Calculated properties

According to MACE-MPA-0 (machine-learned potential), GaAl2As3 [I-4m2, no. 119] has a unit-cell volume (12 atoms) of 281.9 Å³.
At the SevenNet-0 (machine-learned potential) level, Ti3Pb [P63/mmc] shows a unit-cell volume of 150.1 Å³ and a number of atoms in the cell of 8.
According to PBEsol, PrBC [I4mm, no. 107] has a unit-cell volume of 90.34 Å³ and a number of formula units Z of 2.
At the r2SCAN level, Hg3(AsO4)2 [P21/c, no. 14] shows a unit-cell volume of 770.6 Å³ and a number of formula units Z of 4.
At the PBEsol level, ZrGeSi2O8 [Cmm2] shows a unit-cell volume (Z = 2) of 226.4 Å³ and a volume per atom of 9.435 Å³.
At the PBEsol level, MgGa2Se2STe [P1, no. 1] shows a unit-cell volume of 180.9 Å³, a number of atoms in the cell of 7 and a volume per atom of 25.84 Å³.
According to r2SCAN+SOC, PbGe2Si5 [Pmm2, no. 25] has a unit-cell volume of 182.1 Å³ and a number of formula units Z of 1.
At the r2SCAN level, Ba2ZnGe2 [C2/m] shows a unit-cell volume (Z = 4) of 593.8 Å³ and a volume per atom of 29.69 Å³.
According to r2SCAN+U, Co7O2(AsO6)(AsO4) [Imma, no. 74] has a unit-cell volume (Z = 4) of 899.6 Å³.
According to r2SCAN, HfCuZnSn [Pmmm, no. 47] has a unit-cell volume (4 atoms) of 68.72 Å³.
At the HSE06 level, In6Bi2SbTe2Se [Cm] shows a unit-cell volume of 693.1 Å³, a number of atoms in the cell of 24 and a volume per atom of 28.88 Å³.
At the r2SCAN+SOC level, Ti3Zn2Al [P4/mmm, no. 123] shows a unit-cell volume (Z = 1) of 92.67 Å³.
At the r2SCAN level, W2Co3Be [P63/mmc, no. 194] shows a unit-cell volume of 141.8 Å³ and a number of atoms in the cell of 12.
According to WC, ilmenite-type LiNbO3 [R-3] has a unit-cell volume (hexagonal axes, Z = 6) of 333.6 Å³.
According to MACE-MPA-0+D3(BJ) (machine-learned potential), CaMgVI6 [P312] has a unit-cell volume (9 atoms) of 323.0 Å³.
At the r2SCAN level, RbLaV2O7 [P63/mmc, no. 194] shows a unit-cell volume (Z = 2) of 476.5 Å³.